First-principles data

Co8NiAg (space group P3m1) by GGA-PBEsol → unit cell volume (Z = 1) 110.5 Å³
L12 TaIr3 (space group Pm-3m) by r²SCAN → cell volume V 59.24 Å³, number of atoms in the cell 4
rock-salt NdN by r²SCAN+D4 → conventional cell volume (8 atoms) 136.2 Å³
vacancy-ordered double perovskite Rb2SnBr6 (space group Fm-3m) by MACE-MPA-0+D3(BJ) (machine-learned potential) → volume of the unit cell 1214 Å³, number of atoms in the cell 36
ZrSeS (space group P3m1) by r²SCAN+rVV10 → volume of the unit cell 72.69 Å³, number of formula units Z 1, volume per atom 24.23 Å³
SmInS3 (space group Pnma) by HSE → unit cell volume 418.8 Å³, number of atoms in the cell 20
TlGeSe3 (space group Cc) by r²SCAN → conventional cell volume (Z = 8) 1236 Å³
RuRh3 (space group P-6m2) by BEEF-vdW → cell volume (4 atoms) 56.83 Å³
ZrCrN2 (space group P-3m1) by MACE-MPA-0 (machine-learned potential) (remark: not the ground state) → unit-cell volume (Z = 1) 43.15 Å³
Ti8Ta (space group I4/mmm) by r²SCAN+D3(BJ)-ATM → cell volume 309.6 Å³, number of formula units Z 2
SrNi3Zn2 (space group P6/mmm) by r²SCAN → cell volume V (Z = 1) 91.98 Å³, volume per atom 15.33 Å³
H4SeO3Cl2 (space group P1) by r²SCAN+D4 → volume of the conventional unit cell (10 atoms) 165.0 Å³
defect chalcopyrite CdGa2S4 (space group I-4) by GGA-PBEsol → cell volume V (14 atoms) 310.0 Å³, volume per atom 22.14 Å³
GdFeO3-type BiRhO3 by r²SCAN → cell volume 243.6 Å³, number of atoms in the cell 20
Ba2HfTiS6 (space group P4mm) by r²SCAN → cell volume V 239.0 Å³, number of formula units Z 1
ScNb3O6 (space group R-3) by HSE → unit-cell volume (hexagonal axes) 814.2 Å³, number of atoms in the cell 60, volume per atom 13.57 Å³
C11b FeAl2 by r²SCAN → unit cell volume 74.52 Å³, number of atoms in the cell 6
Hg2P2Se6 (space group C2/m) by vdW-DF3-opt2 → unit-cell volume (20 atoms) 508.8 Å³
δ′-Ti2N by HSE → unit cell volume 148.5 Å³, number of formula units Z 4
BaSrMgB2S6 (space group Cm) by r²SCAN → volume of the conventional unit cell (22 atoms) 482.3 Å³
HfZrPtAu (space group P4mm) by GGA-PBEsol → volume of the unit cell (4 atoms) 74.33 Å³
La3TaS7 (space group Cmcm) by GGA-PBEsol → conventional cell volume (44 atoms) 1005 Å³, volume per atom 22.85 Å³
Ta4PtP (space group P4/mcc) by r²SCAN → unit cell volume (Z = 2) 197.4 Å³, volume per atom 16.45 Å³
PdH (space group R-3m) by r²SCAN → unit cell volume (hexagonal axes) 112.8 Å³, number of formula units Z 6, volume per atom 9.400 Å³